First-principles data

According to PET-OMAD-S (machine-learned potential), tetragonal In5P3Sb2 (I-4m2) has a lowest optical phonon at the zone centre (negative if imaginary) of 34.16 cm⁻¹, a mean linear thermal expansion coefficient at 300 K of 1.887 10⁻⁶/K, a mean Grüneisen parameter at 300 K of 0.224, a heat capacity at constant pressure at 300 K of 233.8 J/(mol K) and an entropy at 298.15 K of 384.4 J/(mol K).
At the DFT (PBEsol) level, tetragonal Al4C2SSe (I-4) shows a lowest optical phonon at the zone centre (negative if imaginary) of 157.3 cm⁻¹, a mean electronic relative permittivity of 7.085, a mean linear thermal expansion coefficient at 300 K of 4.676 10⁻⁶/K, a mean Grüneisen parameter at 300 K of 0.789, a heat capacity at constant pressure at 300 K of 151.04 J/(mol K) and an entropy at 298.15 K of 144.32 J/(mol K).